With r2SCAN+U, we obtain for a (01-1)-oriented Ca3CoRhO6 surface [C2/c, no. 15] a CO adsorption energy at a metal or metalloid cation site of -0.34 eV.
Calculations on a (100)-oriented RbUO3 surface [Pm-3m, no. 221] (on: cation) with r2SCAN+U yield a CO adsorption energy at a metal or metalloid cation site of -0.45 eV.
Calculations on the (3-1-24) surface of LiNi12IrO14 [R-3] (on: cation) with r2SCAN+U yield a CO adsorption energy at a metal or metalloid cation site of -3.33 eV, a H2O adsorption energy at a metal or metalloid cation site of -1.20 eV and an adsorption energy difference (CO minus H2O) at a metal or metalloid cation site of -2.13 eV.